{"formula": "LiCsS", "sg": "P4/nmm, #129", "xc": "r2SCAN+rVV10", "net magnetic moment [μB/formula unit]": 0.00}